Simulation summary

r2SCAN with HSE06 band edges run on Ba3C3IrN3 (P63/m, hexagonal), V_Ir defect, optimal growth conditions for forming the defect finished: formation energy with Fermi level at valence band top (charge +1) = 2.19 eV
r²SCAN run on NbMnRh2 (P4/mmm) finished: nearest neighbours (Mn–Rh) = 2.71 Å, nearest neighbours (Nb–Rh) = 2.71 Å